DFT results

compound & symmetry & functional & remark & result \\
\hline
InZn$_2$Lu & Fm$\bar{3}$m, cubic & r2SCAN meta-GGA & - & magnetic moment per formula unit 0.00 μB \\
IrCo4Ag & P3m1 & GGA-PBEsol & another spin order may be lower & magnetic moment 6.82 μB per formula unit \\
TaSnVS$_6$ & P3m1, trigonal & HSE06 hybrid DFT & another spin order may be lower & net magnetic moment per f.u. 1.06 μ_B \\
RhMn$_2$Se$_4$ & Imma, orthorhombic & r²SCAN+rVV10 & - & magnetic moment 0.00 μB per formula unit \\
SnZnFe$_4$Nb$_2$ & R$\bar{3}$m, rhombohedral & r2SCAN meta-GGA & - & net moment 0.00 μB/formula unit \\
Tl2FeIF4 & P21/c & r2SCAN meta-GGA & - & total magnetic moment 0.00 μB per formula unit \\
Cu3(BO3)2 & C2/m & r²SCAN+U & - & magnetic moment per formula unit 0.00 μB \\
HgKCl$_3$ & Pnma, orthorhombic & r²SCAN+rVV10 & - & total spin moment per formula unit 0.00 μB \\
Hg2P3Cl & C2/c & r²SCAN+rVV10 & - & magnetic moment per formula unit 0.00 μB \\
Pb$_2$Sr & P$\bar{3}$m1, trigonal & r2SCAN meta-GGA & - & net moment per formula unit 0.00 μB \\
pyrolusite (MnO$_2$) & - & GGA-PBEsol & not the ground state & net magnetisation 3.00 μB per formula unit \\
NiPtCo$_3$Fe$_5$ & P4mm, tetragonal & GGA-PBEsol & doubtful; another spin order may be lower & total spin moment 19.47 μB/formula unit \\
HgAsP & Pna21 & r²SCANh & - & magnetic moment per formula unit 0.00 μB \\
Ta$_4$Ti$_2$CaN$_{10}$ & Cm, monoclinic & r2SCAN meta-GGA & - & total spin moment 0.00 μB per formula unit \\
CoCuCsS$_2$ & I$\bar{4}$m2, tetragonal & r2SCAN meta-GGA & other calculations of this phase find no net moment & magnetic moment 3.00 μB per formula unit \\
FeCo2 & P-3m1 & GGA-PBEsol & - & total spin moment 5.70 μB per formula unit \\